Simulation summary

formula  space group  theory  result
Lu2Ta3N4  I4/mmm  r2SCAN, harmonic, at constant volume  CV(298 K) from r2SCAN harmonic phonons 181.8 J/(mol K)
CuSbTe  P213  r2SCAN  energy above the convex hull 110 meV/atom; E_coh per atom 2.87 eV atom⁻¹; total DOS at the Fermi energy 0.51 per eV per atom; band value of the electronic specific heat coefficient 3.63 mJ/(mol K²); density ρ 7.40 g/cm3; spin-orbit-corrected formation energy per atom 0.032 eV atom⁻¹
LaFe5  P6/mmm  r2SCAN  energy above the convex hull 127 meV/atom; E_coh per atom 4.42 eV atom⁻¹; total DOS at the Fermi energy 0.81 per eV per atom; band value of the electronic specific heat coefficient 11.46 mJ/(mol K²); density ρ 7.25 g/cm3
orthorhombic lanthanum tantalate (LaTaO4)  -  r2SCAN, quasi-harmonic to first order, at constant pressure, with the electrons' part, if any  r2SCAN-calculated heat capacity Cp at 300 K 118.8 J/(mol K)
LaThN2  R-3m  r2SCAN  energy above the convex hull 0.0 meV/atom; E_coh per atom 6.56 eV atom⁻¹; total DOS at the Fermi energy 0.33 per eV per atom; band value of the electronic specific heat coefficient 3.16 mJ/(mol K²); density ρ 9.24 g/cm3; spin-orbit-corrected formation energy per atom -1.698 eV atom⁻¹
Ta3AsSe3  P6_3/m  r2SCAN  energy above the convex hull 0.0 meV/atom; E_coh per atom 5.71 eV atom⁻¹; total DOS at the Fermi energy 0.35 per eV per atom; band value of the electronic specific heat coefficient 5.74 mJ/(mol K²); density ρ 9.47 g/cm3; spin-orbit-corrected formation energy per atom -0.811 eV atom⁻¹
NiRu3As6P2  P2/m  r2SCAN  energy above the convex hull 38 meV/atom; E_coh per atom 4.39 eV atom⁻¹; total DOS at the Fermi energy 0.39 per eV per atom; band value of the electronic specific heat coefficient 10.9 mJ/(mol K²); density ρ 7.51 g/cm3
Sr3Pt5Al6  Pmmn  r2SCAN  energy above the convex hull 57 meV/atom; E_coh per atom 4.91 eV atom⁻¹; total DOS at the Fermi energy 0.48 per eV per atom; band value of the electronic specific heat coefficient 15.7 mJ/(mol K²); density ρ 8.05 g/cm3; spin-orbit-corrected formation energy per atom -0.943 eV atom⁻¹